Simulation summary

Formula  Space group  Functional  Remark  Result
TiNi6Al3  P21/m  r2SCAN meta-GGA  -  volume of the unit cell 234.0 Å³; number of atoms in the cell 20; volume per atom 11.70 Å³
YTl2  Cmmm  r2SCAN meta-GGA  -  volume of the unit cell (Z = 4) 320.4 Å³; volume per atom 26.70 Å³
Y2TiMnGa2B  Cm  MACE-MPA-0 (machine-learned potential)  -  cell volume (14 atoms) 262.4 Å³; volume per atom 18.75 Å³
Ru2CuAl6  C2/m  r2SCAN meta-GGA  -  unit cell volume 248.0 Å³; number of formula units Z 2
B1 RbBr  -  DFT (PBE)  -  volume of the conventional unit cell 345.6 Å³; number of formula units Z 4
CsK2MnF6  I4/mmm  PBE+U  -  unit cell volume 422.8 Å³; number of atoms in the cell 20
Ti2TaCo3  Cm  EAM (force field)  -  unit-cell volume 339.0 Å³; number of atoms in the cell 24
Cu3FeSe2S2  Cmm2  optB88-vdW  -  conventional cell volume 318.1 Å³; number of atoms in the cell 16; volume per atom 19.88 Å³
WRhAl  P3112  HSE06 hybrid DFT  -  cell volume (9 atoms) 130.1 Å³
Cs2AcTe2  R-3m  optB86b-vdW  -  cell volume (hexagonal axes) 820.8 Å³; number of formula units Z 3; volume per atom 54.72 Å³
Gd2W3O12  Pba2  r2SCAN meta-GGA  -  cell volume V (Z = 4) 1175 Å³
Ba3TaZr2O9  P4/mmm  DFT (PBE)  -  conventional cell volume (15 atoms) 222.4 Å³; volume per atom 14.83 Å³
Ge6TeSe3S2  P1  DFT (PBEsol)  -  cell volume 262.6 Å³; number of formula units Z 1
ZrSiCSn  P3m1  MACE-MPA-0 (machine-learned potential)  -  volume of the unit cell (Z = 1) 75.91 Å³; volume per atom 18.98 Å³
Hf3Sc3Ru4Ga2  I4/mmm  HSE06 hybrid DFT  -  unit-cell volume 412.8 Å³; number of formula units Z 2
Ba2LaNbO6  C2/m  PET-OMAD-S+D3(BJ) (machine-learned potential)  -  conventional cell volume 314.5 Å³; number of formula units Z 2
Fe3RhPt12  P4/mmm  r2SCAN meta-GGA  -  volume of the conventional unit cell 235.4 Å³; number of formula units Z 1; volume per atom 14.71 Å³
Ti6In2CN  Fm-3m  DFT-LDA  -  unit cell volume (40 atoms) 566.3 Å³
Sr2NdCu2GaO7  Ima2  r2SCAN+U  -  unit cell volume 693.7 Å³; number of atoms in the cell 52
In3GaP4  P-43m  PET-MAD-S 1.6+D3(BJ) (machine-learned potential)  -  unit-cell volume 191.3 Å³; number of formula units Z 1
Pb2HfNbO6  P4/mmm  SevenNet-0 (machine-learned potential)  -  unit cell volume 141.5 Å³; number of formula units Z 1
NbTa3  P42/mmc  r2SCAN meta-GGA  -  conventional cell volume 148.0 Å³; number of formula units Z 2; volume per atom 18.50 Å³
ZnPbP2  I-42d  DFT (PBEsol)  -  conventional cell volume 375.9 Å³; number of atoms in the cell 16
SrRh2Al2  P4/nmm  DFT (PBEsol)  -  volume of the unit cell 186.8 Å³; number of formula units Z 2
Sm2Rh3Ge  R-3m  r2SCAN meta-GGA  -  volume of the unit cell (hexagonal axes) 325.4 Å³; number of atoms in the cell 18; volume per atom 18.08 Å³
MnFe  P4/mmm  DFT (PBEsol)  doubtful  volume of the conventional unit cell (Z = 1) 20.18 Å³
RbNa2As  Fm-3m  r2SCAN+rVV10  -  conventional cell volume (16 atoms) 412.6 Å³; volume per atom 25.79 Å³
Na3AlF6  P21/c  SCAN  -  unit cell volume (20 atoms) 225.8 Å³; volume per atom 11.29 Å³
VAu4  I4/m  DFT (PBEsol)  -  unit cell volume 165.6 Å³; number of formula units Z 2
CsMnOsO6  P-31m  PET-OMat-S (machine-learned potential)  -  unit cell volume (18 atoms) 315.0 Å³
orthorhombic ZnGeN2  -  DFT (PBEsol)  -  unit cell volume 181.2 Å³; number of atoms in the cell 16; volume per atom 11.33 Å³
TmIr3B2  P6/mmm  DFT (PBE)  -  unit-cell volume (6 atoms) 80.52 Å³